First-principles data

Compound	Space group	Functional	Electron density of states mass [m_e]	Effective density of conduction states at 300 K [per cm³]	Distance to the next conduction band [eV]	Hole mass [m_e]	Hole density of states mass [m_e]	Effective density of valence states at 300 K [per cm³]
Y2MgZrO6	P21/c, No. 14	DFT (r2SCAN)	1.4	4.2e+19	0.19	2.7	3.9	1.9e+20
C14H13N3O6	P21, No. 4	r2SCAN+rVV10	11	8.6e+20	0.00	11	8.2	5.9e+20